[r²SCAN] ordered NiIn₀.₂Al₀.₈ (P4/mmm): energy above hull = 28 meV/atom, cohesive energy = 4.56 eV/atom, states at Fermi level = 0.42 per eV per atom, unenhanced Sommerfeld coefficient = 2.00 mJ/(mol K²), density = 6.91 g/cm³
[r²SCAN] AgTe₂O₆ (P3̄1m): energy above hull = 90 meV/atom, cohesive energy = 3.49 eV/atom, states at Fermi level = 0.16 per eV per atom, unenhanced Sommerfeld coefficient = 3.42 mJ/(mol K²), density = 5.94 g/cm³, formation energy with spin-orbit coupling = -0.754 eV/atom
[r²SCAN] Sm₂Ru₅Ga₉ (I4/mmm): energy above hull = 0.0 meV/atom, states at Fermi level = 0.20 per eV per atom, unenhanced Sommerfeld coefficient = 7.5 mJ/(mol K²), density = 9.30 g/cm³
[r²SCAN] SrIn₅Ga₂ (Immm): energy above hull = 83 meV/atom, cohesive energy = 2.63 eV/atom, states at Fermi level = 0.34 per eV per atom, unenhanced Sommerfeld coefficient = 6.40 mJ/(mol K²), density = 6.35 g/cm³
[r²SCAN] Nb₄VSn₂ (R3̄m): energy above hull = 96 meV/atom, cohesive energy = 5.39 eV/atom, states at Fermi level = 0.55 per eV per atom, unenhanced Sommerfeld coefficient = 9.03 mJ/(mol K²), density = 8.45 g/cm³, formation energy with spin-orbit coupling = -0.115 eV/atom
[r²SCAN] NbVPt₁₄ (P4/mmm): energy above hull = 34 meV/atom, cohesive energy = 6.02 eV/atom, states at Fermi level = 0.95 per eV per atom, unenhanced Sommerfeld coefficient = 35.8 mJ/(mol K²), density = 19.57 g/cm³, formation energy with spin-orbit coupling = -0.334 eV/atom
[r²SCAN] Ba3Al2Ge2 (Immm): energy above hull = 0.0 meV/atom, cohesive energy = 3.59 eV/atom, states at Fermi level = 0.37 per eV per atom, unenhanced Sommerfeld coefficient = 6.16 mJ/(mol K²), density = 4.51 g/cm³
[r²SCAN] Y₂Ir₂Si (C2/c): energy above hull = 23 meV/atom, cohesive energy = 6.47 eV/atom, states at Fermi level = 0.68 per eV per atom, unenhanced Sommerfeld coefficient = 7.95 mJ/(mol K²), density = 9.94 g/cm³, formation energy with spin-orbit coupling = -1.027 eV/atom
[r²SCAN] Pd₃Cu₃B (Fd3̄m): energy above hull = 0.0 meV/atom, cohesive energy = 4.50 eV/atom, states at Fermi level = 0.25 per eV per atom, unenhanced Sommerfeld coefficient = 4.13 mJ/(mol K²), density = 10.02 g/cm³
[r²SCAN] Co₅Rh (Amm2): energy above hull = 45 meV/atom, cohesive energy = 4.81 eV/atom, states at Fermi level = 0.75 per eV per atom, unenhanced Sommerfeld coefficient = 10.68 mJ/(mol K²), density = 9.70 g/cm³
[r²SCAN] CaRh3Si2 (P6/mmm): energy above hull = 36 meV/atom, cohesive energy = 5.58 eV/atom, states at Fermi level = 0.32 per eV per atom, unenhanced Sommerfeld coefficient = 4.56 mJ/(mol K²), density = 6.97 g/cm³
[r²SCAN] Sr₃ScRu₂O₉ (P2₁/c): energy above hull = 0.0 meV/atom, cohesive energy = 5.71 eV/atom, states at Fermi level = 0.17 per eV per atom, unenhanced Sommerfeld coefficient = 6.0 mJ/(mol K²), density = 5.80 g/cm³
[r²SCAN] Hf₂PdPt₉ (P4/mmm): energy above hull = 5 meV/atom, cohesive energy = 6.45 eV/atom, states at Fermi level = 0.80 per eV per atom, unenhanced Sommerfeld coefficient = 22.8 mJ/(mol K²), density = 19.44 g/cm³, formation energy with spin-orbit coupling = -0.768 eV/atom
[r²SCAN] Fe₂PtO (C2): energy above hull = 380 meV/atom, cohesive energy = 4.98 eV/atom, states at Fermi level = 0.30 per eV per atom, unenhanced Sommerfeld coefficient = 2.84 mJ/(mol K²), density = 9.85 g/cm³, formation energy with spin-orbit coupling = -0.501 eV/atom
[r²SCAN] Ti₄Fe₃Pd (P4/mmm): energy above hull = 27 meV/atom, cohesive energy = 4.89 eV/atom, states at Fermi level = 0.65 per eV per atom, unenhanced Sommerfeld coefficient = 12.24 mJ/(mol K²), density = 6.87 g/cm³
[r²SCAN] PaCo₂Ir (P4/mmm): energy above hull = 77 meV/atom, cohesive energy = 6.15 eV/atom, states at Fermi level = 0.53 per eV per atom, unenhanced Sommerfeld coefficient = 4.96 mJ/(mol K²), density = 15.03 g/cm³, formation energy with spin-orbit coupling = -0.439 eV/atom
[r²SCAN] Zr₈FeGa₂ (C2/m): energy above hull = 125 meV/atom, cohesive energy = 5.27 eV/atom, states at Fermi level = 0.79 per eV per atom, unenhanced Sommerfeld coefficient = 20.5 mJ/(mol K²), density = 6.75 g/cm³
[r²SCAN] MgIr₂Si₂ (I4/mmm): energy above hull = 87 meV/atom, cohesive energy = 5.72 eV/atom, states at Fermi level = 0.36 per eV per atom, unenhanced Sommerfeld coefficient = 4.20 mJ/(mol K²), density = 9.92 g/cm³, formation energy with spin-orbit coupling = -0.643 eV/atom
[r²SCAN] PaO2 (Fm-3m): energy above hull = 0.0 meV/atom, cohesive energy = 7.85 eV/atom, states at Fermi level = 0.65 per eV per atom, unenhanced Sommerfeld coefficient = 4.59 mJ/(mol K²), density = 10.87 g/cm³, formation energy with spin-orbit coupling = -3.858 eV/atom; vs measured: density = 10.45 g/cm³ (298 K)
[r²SCAN] Ca₂Ag₅Zn₄ (Fmmm): energy above hull = 58 meV/atom, cohesive energy = 2.39 eV/atom, states at Fermi level = 0.40 per eV per atom, unenhanced Sommerfeld coefficient = 10.4 mJ/(mol K²), density = 6.58 g/cm³
[r²SCAN] AuSc₆Se₃S₂ (C2/m): energy above hull = 46 meV/atom, cohesive energy = 5.17 eV/atom, states at Fermi level = 0.41 per eV per atom, unenhanced Sommerfeld coefficient = 11.5 mJ/(mol K²), density = 5.38 g/cm³, formation energy with spin-orbit coupling = -1.761 eV/atom
[r²SCAN] Pt₂As (C2/m): energy above hull = 86 meV/atom, cohesive energy = 4.97 eV/atom, states at Fermi level = 0.45 per eV per atom, unenhanced Sommerfeld coefficient = 3.15 mJ/(mol K²), density = 15.58 g/cm³, formation energy with spin-orbit coupling = -0.188 eV/atom
[r²SCAN] PrNi₂Sn₂ (I4/mmm) (remark: 4f levels left out): energy above hull = 45 meV/atom, states at Fermi level = 0.68 per eV per atom, unenhanced Sommerfeld coefficient = 8.00 mJ/(mol K²), density = 8.07 g/cm³, formation energy with spin-orbit coupling = -0.501 eV/atom
[r²SCAN] VCrGe (Pnma): energy above hull = 60 meV/atom, cohesive energy = 4.18 eV/atom, states at Fermi level = 0.38 per eV per atom, unenhanced Sommerfeld coefficient = 2.70 mJ/(mol K²), density = 6.85 g/cm³